Simulation summary

Task: estimate the DFT-r2SCAN result for AlCu2InO4 (C2/m).
Answer: cell volume 188.5 Å³ and number of formula units Z 2

Task: estimate the MACE-MPA-0 (machine-learned potential) result for W (Ibam).
Answer: unit-cell volume (12 atoms) 199.8 Å³

Task: estimate the GAM result for In2NP (P3m1).
Answer: volume of the unit cell 255.5 Å³ and number of atoms in the cell 12

Task: estimate the DFT-PBEsol result for AlGaP3Sb (P3m1).
Answer: unit cell volume (6 atoms) 139.1 Å³

Task: estimate the r²SCAN+D4 result for Ag2Cl4Zn (Fddd).
Answer: conventional cell volume (Z = 8) 1345 Å³

Task: estimate the SevenNet-0 (machine-learned potential) result for CSc3Si (Pm-3m).
Answer: volume of the conventional unit cell (5 atoms) 85.09 Å³

Q: What does PBEsol+SOC give for Ge2PbSn (Pmc21)?
A: The unit cell volume (Z = 2) is 242.0 Å³.

Task: estimate the DFT-r2SCAN result for ReV8 (I4/mmm).
Answer: volume of the unit cell (18 atoms) 241.2 Å³